When Ho2SnI2 (space group P-3m1) is calculated with r2SCAN+rVV10, the calculated density is 6.73 g cm⁻³ and the ΔE vs. competing phases is -11 meV per atom.
We ran r²SCAN on In2GaAlAs4 (space group Amm2) and found that its calculated density is 5.095 g cm⁻³, its mean nearest-neighbor separation is 2.515 angstrom, its lattice constant a is 4.157 angstrom, its unit-cell edge length b is 8.309 angstrom, its unit-cell edge length c is 11.81 angstrom and its mean bond length between the As site and its 4 nearest neighbours is 2.551 angstrom.
We ran r²SCAN on Ta4MoC4 (space group P3m1) and found that its calculated density is 13.56 g cm⁻³, its ΔE vs. competing phases is 35 meV per atom, its cohesive energy per atom is 8.13 eV/atom and its density of states at the Fermi level is 0.41 per eV per atom.
We ran GGA-PBEsol on Pd2AgGe (space group P4/mmm) and found that its calculated density is 10.81 g cm⁻³, its mean nearest-neighbor separation is 2.743 angstrom, its lattice constant a is 4.025 angstrom, its unit-cell edge length c is 3.728 angstrom and its mean bond length between the Ge site and its 12 nearest neighbours is 2.778 angstrom.